Calculated properties

| compound | space group | method | minimum principal piezoelectric strain coefficient for a field along the polar axis [pC/N] | highest piezoelectric coupling k² for thickness-shear vibration [%] | max. clamped-film piezoelectric constant e31,f [C m⁻²] | maximum energy harvesting figure of merit e31,f²/ε [GPa] |
|---|---|---|---|---|---|---|
| lithium metavanadate | R3c | DFT-PBEsol | 0.1 | 68.2 | 6.02 | 70.5 |